According to r2SCAN+rVV10, YPt<sub>3</sub>(111) grown on Sm(0001) has a separation work of 3.59 J/m^2, a shortest nearest-neighbor distance across the interface of 2.76 Å and a contact potential V<sub>c</sub> of 0.729 eV. At the PET-OMAD-S (machine-learned potential) level, antifluorite K<sub>2</sub>S (+2% [111] uniaxial strain) shows a strain energy per atom of 0.981 meV atom⁻¹ and a uniaxial tensile stress (negative in compression) of 0.477 GPa. According to r2SCAN, ScPtCu<sub>2</sub> (I4/mmm, No. 139) has an avg. Bader vol. (Sc) of 9.6 Å³, an avg. Bader vol. (Pt) of 21.3 Å³ and an avg. Bader vol. (Cu) of 13.4 Å³. At the r2SCAN level, Hf<sub>3</sub>IrCu<sub>2</sub> (P-3m1, No. 164) shows an Im ε<sub>inter</sub> at ħω = 3 eV of 8.2 and an Im ε<sub>inter</sub> at ħω = 5 eV of 12.